Simulation summary

At the r²SCAN+rVV10 level, LaTaO4 (100) grown on BiAlO3 (11-20) shows a closest atomic contact across the interface of 2.27 angstrom and an interface dipole potential of -2.10 eV.
At the r²SCAN+rVV10 level, FeCo (110) grown on orthorhombic BaTiO3 (010) shows a closest atomic contact across the interface of 2.06 angstrom and an interface dipole potential of 1.42 eV.
According to r²SCAN+rVV10, Xe (100) grown on Zn2SnO4 (001) [spinel (100)] has a closest atomic contact across the interface of 3.46 angstrom and an interface dipole potential of -0.415 eV.
According to r²SCAN+rVV10, Zr5Ge3 (10-10) grown on MgAl2O4 (110) has a closest atomic contact across the interface of 2.17 angstrom and an interface dipole potential of -0.08 eV.
At the r²SCAN+rVV10 level, fcc Co (100) grown on MgF2 (100) shows a closest atomic contact across the interface of 2.13 angstrom and an interface dipole potential of -0.27 eV.
At the r²SCAN+rVV10 level, Ni3Sn4 (100) grown on B6As (01-12) shows a closest atomic contact across the interface of 2.13 angstrom.
According to r²SCAN+rVV10, Cu (100) grown on InGaP2 (001) [zincblende (100)] has a closest atomic contact across the interface of 2.28 angstrom and an interface dipole potential of -0.01 eV.
According to r²SCAN+rVV10, NiTe2 (0001) grown on GeSb2Te4 (0001), fit 2 has a closest atomic contact across the interface of 3.52 angstrom and an interface dipole potential of 0.188 eV.